Within r²SCAN, Al$_2$RuCo (P4/mmm) is found to have a Co–Al nearest-neighbor distance of 2.50 Å and a Ru–Al nearest-neighbor distance of 2.55 Å.
Within r²SCAN+rVV10, Sr$_8$P$_5$Te (I$\bar{4}$) is found to have a Sr–P nearest-neighbor distance of 3.03 Å and a Sr–Te nearest-neighbor distance of 3.23 Å.
ZnMnSc$_4$ (P$\bar{1}$) was studied in r²SCAN, where its closest Mn–Mn contact distance equals 2.74 Å and its Sc–Zn nearest-neighbor distance equals 2.75 Å.
Al$_2$Na$_2$As$_3$ (P2$_1$/c) was studied in r²SCAN, where its Al–As nearest-neighbor distance equals 2.44 Å, its closest As–As contact distance equals 2.51 Å and its Na–As nearest-neighbor distance equals 2.84 Å.
Within r²SCAN+rVV10, C$_4$H$_{10}$N$_4$O$_6$ (P2$_1$/c) is found to have a H–N nearest-neighbor distance of 1.01 Å, a H–O nearest-neighbor distance of 1.06 Å and a C–O nearest-neighbor distance of 1.22 Å.
Cs$_2$PbTe$_2$O$_6$ (R$\bar{3}$m) was studied in r²SCAN, where its Te–O nearest-neighbor distance equals 1.87 Å, its Pb–O nearest-neighbor distance equals 2.58 Å and its Cs–O nearest-neighbor distance equals 3.12 Å.
Within r²SCAN, NiMg$_2$Y (Cmcm) is found to have a Mg–Ni nearest-neighbor distance of 2.71 Å and an Y–Ni nearest-neighbor distance of 2.86 Å.
Ni4Pt2Ga (P1) was studied in r²SCAN, where its closest Ni–Ni contact distance equals 2.46 Å, its Ni–Ga nearest-neighbor distance equals 2.51 Å, its Ni–Pt nearest-neighbor distance equals 2.51 Å and its Pt–Ga nearest-neighbor distance equals 2.53 Å.
Y3CoAu (C2/m) was studied in r²SCAN, where its closest Co–Co contact distance equals 2.27 Å, its Y–Co nearest-neighbor distance equals 2.72 Å and its closest Au–Au contact distance equals 2.87 Å.
Within r²SCAN+rVV10, YNa$_2$RbCl$_6$ (R3) is found to have an Y–Cl nearest-neighbor distance of 2.65 Å, a Na–Cl nearest-neighbor distance of 2.71 Å and a Rb–Cl nearest-neighbor distance of 3.14 Å.
Within r²SCAN+rVV10, HgRb$_2$Br (Cmcm) is found to have a closest Hg–Hg contact distance of 2.95 Å and a Rb–Br nearest-neighbor distance of 3.38 Å.
Within r²SCAN+U, ZnCoPO$_5$H (P$\bar{1}$) is found to have a H–O nearest-neighbor distance of 0.97 Å, a P–O nearest-neighbor distance of 1.53 Å, a Zn–O nearest-neighbor distance of 1.90 Å and a Co–O nearest-neighbor distance of 2.07 Å.
IrCa$_3$SrO$_6$ (C2) was studied in r²SCAN, where its Ir–O nearest-neighbor distance equals 2.01 Å, its Ca–O nearest-neighbor distance equals 2.30 Å and its Sr–O nearest-neighbor distance equals 2.49 Å.
Ga$_9$Rh$_2$Ba (P6/mmm) was studied in r²SCAN, where its Rh–Ga nearest-neighbor distance equals 2.33 Å and its Ba–Ga nearest-neighbor distance equals 3.52 Å.
In$_4$PdRh$_3$ (R$\bar{3}$m) was studied in r²SCAN, where its Rh–In nearest-neighbor distance equals 2.77 Å and its Pd–In nearest-neighbor distance equals 2.80 Å.
Within r²SCAN+rVV10, NbRb$_2$I$_5$Br (I4mm) is found to have a Nb–Br nearest-neighbor distance of 2.51 Å, a Nb–I nearest-neighbor distance of 2.74 Å and a Rb–I nearest-neighbor distance of 3.90 Å.
ZnPd$_8$Mn$_2$ (C2/m) was studied in r²SCAN, where its Pd–Zn nearest-neighbor distance equals 2.66 Å and its Mn–Pd nearest-neighbor distance equals 2.67 Å.
ZnRh$_2$Fe (P4/mmm) was studied in r²SCAN, where its Fe–Rh nearest-neighbor distance equals 2.58 Å and its Rh–Zn nearest-neighbor distance equals 2.58 Å.
BaRh2Ge2 (Fddd) was studied in r²SCAN, where its Rh–Ge nearest-neighbor distance equals 2.42 Å and its Ba–Ge nearest-neighbor distance equals 3.45 Å.
Within r²SCAN, Lu2S3 (R-3c) is found to have a Lu–S nearest-neighbor distance of 2.65 Å.
Within r²SCAN, UWB4 (Cmmm) is found to have a closest B–B contact distance of 1.76 Å, a W–B nearest-neighbor distance of 2.35 Å and a U–B nearest-neighbor distance of 2.67 Å.
Within r²SCAN, Pt$_4$Sc$_5$Si$_6$ (Immm) is found to have a closest Si–Si contact distance of 2.34 Å, a Pt–Si nearest-neighbor distance of 2.40 Å and a Sc–Si nearest-neighbor distance of 2.70 Å.
ScKP$_2$S$_6$ (Fdd2) was studied in r²SCAN+rVV10, where its P–S nearest-neighbor distance equals 2.02 Å, its Sc–S nearest-neighbor distance equals 2.57 Å and its K–S nearest-neighbor distance equals 3.12 Å.
Within r²SCAN, RhGe$_2$ (I4/mcm) is found to have a closest Ge–Ge contact distance of 2.53 Å and a Rh–Ge nearest-neighbor distance of 2.61 Å.
Pt$_4$YSr$_2$Ge$_3$ (P$\bar{4}$m2) was studied in r²SCAN, where its Pt–Ge nearest-neighbor distance equals 2.47 Å, its Y–Pt nearest-neighbor distance equals 2.79 Å and its Sr–Pt nearest-neighbor distance equals 3.34 Å.
Within r²SCAN, Ga$_2$RuNi (Fm$\bar{3}$m) is found to have a Ni–Ga nearest-neighbor distance of 2.55 Å and a Ru–Ga nearest-neighbor distance of 2.55 Å.
Within r²SCAN, LiEu$_4$C$_3$N$_6$I$_3$ (P6$_3$/mmc) is found to have a C–N nearest-neighbor distance of 1.23 Å, a Eu–N nearest-neighbor distance of 2.57 Å and a Li–I nearest-neighbor distance of 2.96 Å.
Within r²SCAN, ordered Zr$_{0.5}$Ti$_{0.5}$Sb$_{0.5}$P$_{0.5}$ (P$\bar{6}$m2) is found to have a Ti–P nearest-neighbor distance of 2.47 Å, a Zr–P nearest-neighbor distance of 2.60 Å, a Ti–Sb nearest-neighbor distance of 2.84 Å and a Zr–Sb nearest-neighbor distance of 2.94 Å.
CuV2Se2S2 (F-43m) was studied in r²SCAN, where its Cu–S nearest-neighbor distance equals 2.24 Å, its Cu–Se nearest-neighbor distance equals 2.34 Å and its V–S nearest-neighbor distance equals 2.36 Å.
Within r²SCAN, ScMn2Al4 (I4/mmm) is found to have a closest Mn–Mn contact distance of 2.57 Å, a closest Al–Al contact distance of 2.59 Å and a Sc–Al nearest-neighbor distance of 2.79 Å.
Within r²SCAN, Hf4CuInC2 (P-6m2) is found to have a Hf–C nearest-neighbor distance of 2.25 Å, a Hf–Cu nearest-neighbor distance of 2.78 Å and a Hf–In nearest-neighbor distance of 3.13 Å.
U$_2$Tm$_3$O$_{10}$ (C2/m) was studied in r²SCAN+U, where its U–O nearest-neighbor distance equals 2.15 Å and its Tm–O nearest-neighbor distance equals 2.29 Å.